[r2SCAN+rVV10] rhombohedral CuMg2S4Sb [#160]: total spin moment = 0.00 μB/formula unit
[r2SCAN+U] monoclinic chromium niobate [#12]: magnetic moment = 0.00 μB per formula unit
[HSE06] orthorhombic strontium orthosilicate [#62]: net magnetisation per formula unit = 0.00 Bohr magnetons
[PBE+U] orthorhombic Co2O7Si2Sr [#31]: magnetic moment = 0.00 μB/formula unit
[r2SCAN+rVV10] orthorhombic AgGd2KSe4 [#63]: magnetic moment = 0.00 μB/formula unit
[r2SCAN] tetragonal In2MgZr [#123]: total magnetic moment = 0.00 μB per formula unit
[r2SCAN] hexagonal NNaZn [#187]: net magnetic moment = 0.00 μB per formula unit
[r2SCAN] monoclinic AlCa2NbO6 [#14]: magnetic moment per formula unit = 0.00 μB
[r2SCAN] cubic GeO2PbSr6 [#225]: net magnetic moment = 0.00 μB per formula unit
[SCAN] VFeCoGa [F-43m] (remark: other calculations of this phase find no net moment): magnetic moment = 1.01 μB per formula unit
[PBE] elpasolite F6InKRb2: total spin moment = 0.00 μB per formula unit
[r2SCAN+rVV10] tetragonal BeBr4Cs3I [#140]: magnetic moment per formula unit = 0.00 μB
[LDA] trigonal Al2F9Fe [#164] (remark: other calculations of this phase find no net moment): magnetic moment = 5.00 μB/formula unit
[r2SCAN+rVV10] orthorhombic GeMn2Te2V [#63]: total spin moment = 10.38 μB/formula unit
[r2SCAN] trigonal GaMn3V2 [#164]: net magnetic moment = 4.44 μB/formula unit
[vdW-DF-cx] monoclinic Ba2CoN2 [#12] (remark: other calculations of this phase find no net moment): net magnetic moment = 0.97 μB per formula unit
[r2SCAN+U] orthorhombic LuO3Ti [#62]: net magnetic moment = 1.0 μB per formula unit
[r2SCAN] monoclinic Bi15NiO56SbTi15 [#5]: magnetic moment = 0.00 μB per formula unit
[r2SCAN+rVV10] cubic Cl6K2Ni [#225]: net magnetic moment = 4.00 μB per formula unit
[r2SCAN] triclinic AsGdGe39S7Se32 [#1] (remark: the magnetic order is undecided): total spin moment = 7.00 μB/formula unit
[r2SCAN] tetragonal AlCo2Te [#139]: magnetic moment = 0.00 μB/formula unit
[r2SCAN] trigonal CN3Sn4Zr8 [#164]: net moment per formula unit = 0.00 μB
[r2SCAN] monoclinic Ge2MgN2Sr2 [#11]: total spin moment = 0.00 μB per formula unit
[r2SCAN] orthorhombic copper aluminum disulfide [#21]: net magnetic moment = 0.00 μB/formula unit
[r2SCAN+rVV10] triclinic Au2MoPd2Te5 [#2]: magnetic moment per formula unit = 0.00 μB
[r2SCAN] cubic K3O12U4 [#229] (remark: the magnetic order is undecided): total magnetic moment per formula unit = 0.00 μB
[r2SCAN] monoclinic Na2NiO4Pb [#15]: magnetic moment = 0.00 μB/formula unit
[r2SCAN+rVV10] K2LiAlP2 [Ibam]: net moment per formula unit = 0.00 μB
[r2SCAN+rVV10] tetragonal Ni5SeTa3 [#129]: magnetic moment = 0.00 μB per formula unit
[r2SCAN+D4] monoclinic Ge2I4Te3 [#12]: magnetic moment = 0.00 μB per formula unit
[r2SCAN] CaIn5O8 [F-43m]: net magnetisation per formula unit = 0.00 Bohr magnetons
[r2SCAN] Ni6GeSi [P4/mmm] (remark: the magnetic order is undecided): magnetic moment = 0.2 μB/formula unit